First-principles data

phonons alone in r²SCAN, at 300 K run on Ca2N [R-3m], spin-orbit: if heavy finished: resistivity due to phonon scattering at 300 K, calculated with the r2SCAN functional and any correction for spin-orbit interaction = 9.83 micro-ohm cm, r2SCAN electron mean free path at 300 K, including any spin-orbit correction = 34.1 nm